Simulation summary

| crystal | space group | case | lab value | method | result |
|---|---|---|---|---|---|
| scandium orthoarsenate (ScAsO4) | Cmcm, #63 | at T = 600 K | - | r2SCAN | lattice thermal conductivity 5.3 W/(m K); isotopically pure lattice thermal conductivity 5.3 W/(m K); lattice thermal conductivity in 100 nm grains 4.3 W/(m K); lattice thermal diffusivity 1.8 mm²/s; isochoric heat capacity 2.93 MJ/(m³ K); heat capacity weighted anharmonic linewidth percent of frequency 3.6 |
| manganese diselenide (MnSe2) | P-3m1, #164 | same cell size and shape as MnS2 | unstrained MnSe2 (pyrite, Pa-3): ordered moment 5 μB (for Mn) | PBEsol+SOC | density of states within about 0.2 eV of the Fermi level 0.596 states/eV per atom; largest spin moment on one atom 2.594 μB; largest orbital moment on one atom, in size 0.026 μB |
| Ni3Zn5 | I4/mmm, #139 | - | - | r2SCAN | wavelength (dip in reflectance) 500 nm; reflectance (dip in reflectance) 40 % |
| Ge3SiO8 | P3221 | - | - | HSE06 | calculated band gap 5.85 eV |
| In4Al2AsSb5 | P3m1, #156 | - | - | HSE06 | calculated smallest direct gap 0.296 eV; hole mass (harmonic mean over directions) 0.104 m_e |
| Sr2La2O5 | C2/c | (011) surface | - | r2SCAN | surface energy 1.01 J/m2 |
| C16H9N3O2 | Cc | - | - | r²SCAN+rVV10 | mean electron effective mass 4.50 m_e |
| Sr3Ca2Al5Sn | P-6m2, #187 | - | - | r2SCAN | resistivity times mean free path along worst axis 33.5 ×10⁻¹⁶ Ω m² |